DFT results

compound; space group; system; method; remark; result
In1 La1 Ni4; Cmmm; -; r2SCAN; -; theoretical band gap 0.0 eV
PrFeSi; P4/nmm; -; r2SCAN; -; average Fe spin magnetic moment within the atomic sphere 2.45 μB
ZnSc2O4 spinel; -; -; v2-sregTM; -; hole effective mass (harmonic mean over directions) 0.962 m₀
β-gallia-type Al2O3(100)–Ir(001) interface; -; -; r²SCAN+rVV10 with HSE06 band edges; -; barrier height Φ_Bn 3.24 eV
In1 Mn1 O3; P6_3/mmc; O 1s level; HSE06; -; binding energy below the valence band edge 527.85 eV
As4 Ga1 In4 P1; Cm; substitutional antimony on the arsenic site (site 4 of 4), 12.5% Sb-doped; PBEsol+D3; doubtful: the k-points may have missed a band edge, or a crossing of bands; theoretical HOMO-LUMO energy gap ΔE_HL 0.073 eV
B3 Fe1 Rh6; Cm; (0 0 1) slab; r2SCAN; -; γ_surf 2.2 J m-2
Ag5 F12 Rh2; C2/m; -; HSE06; -; highest Ag on-site moment magnitude within atom-centered spheres 0.56 μB
ordered Ga0.5Al0.5N; Pmc2_1; electron carriers; PBEsol on HSE06 bands; -; "conductivity effective mass along a at 300 K 0.26 m₀; 300 K effective mass for conductivity in the b direction 0.29 m₀; transport effective mass in the c direction at 300 K 0.26 m₀"
Al1 Cu1 Te2; I-42d; substitutional titanium on the copper site, substitution level 1/8; r2SCAN; -; substitution energy E_sub 1.2 eV
Ag1 Ni1 Pd2; P4/mmm; -; r2SCAN; -; "3d-projected electron count per Ni site in the occupied bands 8.7; DOS-weighted average of E − E_F over occupied Ni 3d states -2.13 eV; 4d-projected electron count per Pd site in the occupied bands 9.4; DOS-weighted average of E − E_F over occupied Pd 4d states -2.72 eV; 4d-projected electron count per Ag site in the occupied bands 9.8; DOS-weighted average of E − E_F over occupied Ag 4d states -4.43 eV"
ordered SnS1.5Se0.5; C2/m; -; r²SCAN+D3(BJ); -; energy relative to the P-1 ordering -0.708 meV atom⁻¹
Br6 K3 Lu1; C2/m; -; HSE06+BSE; doubtful; "lowest direct exciton binding energy 1.256 eV; spectral position of the lowest-energy bright exciton 4.506 eV; n(589 nm) with excitonic effects 1.891"
K3Mg2PuCl9; C2/m; -; r²SCAN+rVV10; -; "unsigned on-site spin magnetic moment (Pu, w/ SOC) 5.22 μB; total spin magnetic moment with spin-orbit coupling 5.85 μB per formula unit"
NaIn2ClBr2; I4/mmm; -; evGW@r²SCAN; -; theoretical minimum vertical band gap 3.127 eV
P63/mmc PtSn(10-10) on Fm-3m Pd(100); -; -; r²SCAN+rVV10; -; "interfacial work of separation 3.01 J m-2; closest atomic contact across the interface 2.54 angstrom; work function of PtSn minus that of Pd -0.648 eV"
Al2 Au2 Pd1; Cmc2_1; -; r2SCAN; -; "PDOS(E_F) of palladium 4d orbitals per eV per atom of Pd 0.21; PDOS(E_F) of gold 5d orbitals per eV per atom of Au 0.076; PDOS(E_F) of aluminum 3p orbitals per eV per atom of Al 0.34"
Bi2 O4 Sr1; I4_1; -; r2SCAN; -; "highest thickness-shear piezoelectric coupling K² 2.7 %; maximum effective transverse piezoelectric stress constant of a clamped thin film 0.54 C m⁻²; highest piezoelectric harvester figure of merit 1.7 GPa"
Cs2 S2; Immm; positive charge carriers (holes); HSE06 + spin-orbit coupling; -; "Seebeck coefficient α for a doping density of 1e+18/cm³ at 600 K 650 μV/K; Seebeck coefficient α for a doping density of 1e+19/cm³ at 600 K 453 μV/K; Seebeck coefficient α for a doping density of 1e+20/cm³ at 600 K 261 μV/K; Seebeck coefficient α for a doping density of 1e+21/cm³ at 600 K 106 μV/K"
C10H7F2MnO2; P-1; -; r²SCAN+rVV10; -; "convex hull distance ΔE_hull 432 meV atom⁻¹; cohesive energy of the solid 5.05 eV/atom; crystallographic density D_x 1.87 g/cm3"
CuHfP2; P4/nmm; (100) surface, 10.6 Å film; HSE06; -; theoretical band gap 0.0 eV
Ca1 Pd1 Rh1 Y1; P4mm; -; r2SCAN; -; "V_zz at the Rh nucleus 1.36 ×10²¹ V/m²; η_Q(Rh) 0.00; V_zz at the Pd nucleus -1.62 ×10²¹ V/m²; η_Q(Pd) 0.00; absolute value of the nuclear quadrupole coupling constant of palladium 25.8 MHz; maximum palladium nuclear quadrupole resonance (NQR) frequency 7.74 MHz"
K3 Li1 O6 Th2; C2/m; -; r2SCAN; -; "Th–O nearest-neighbor distance 2.33 angstrom; Li–O nearest-neighbor distance 2.49 angstrom; K–O nearest-neighbor distance 2.72 angstrom"
Cu3 Se3 Ta1 Te1; R3m; -; r2SCAN; -; enthalpy of formation -0.5 eV/atom
Li4MgCo3O8; C2/m; -; r²SCAN+U; -; enthalpy of formation -1.8 eV/atom
F6 Lu1 U1; Fm-3m; -; r²SCAN+U; -; "unsigned on-site spin magnetic moment (U, w/ SOC) 2.40 μB; total spin magnetic moment with spin-orbit coupling 2.91 μB per formula unit"
Cd1 N6; C2; -; PBEsol; -; "mean clamped-ion dielectric constant 3.453; directionally averaged long-wavelength refractive index 1.858"
Al3 Au1 Y2; Cm; -; r2SCAN; -; "magnetization 0.048 T; electron spin polarisation at ε_F 36 %"
MoSeTe; -; sheet; PBEsol; -; "hole effective mass (harmonic mean over directions) 0.849 m₀; mean in-plane stiffness (2D Young's modulus) 100.9 N/m"
ordered Si0.5Ge0.5; P-6m2; +1.5% biaxial (10-10) strain at constant perpendicular cell length; GLLB-SC; -; electron effective mass 0.34 m₀
Ca4 Ga1 Si3; Pmm2; -; r2SCAN; -; "44 component of the elastic stiffness tensor in Voigt notation 34.6 GPa; 55 component of the elastic stiffness tensor in Voigt notation 41.1 GPa; 66 component of the elastic stiffness tensor in Voigt notation 49.7 GPa"
Eu2Pt2In; C2/c; -; r2SCAN; -; density of states at the Fermi level with spin-orbit coupling 1.02 per eV per atom